Simulation summary

Crystal	Symmetry	Method	Result
CsAg2TaS4	Ama2	r2SCAN+rVV10	unit cell volume 900.5 Å³; number of formula units Z 4; volume per atom 28.14 Å³
orthorhombic InNbBr5	Imma, no. 74	PET-MAD-S 1.6 (machine-learned potential)	unit cell volume 1065 Å³; number of atoms in the cell 28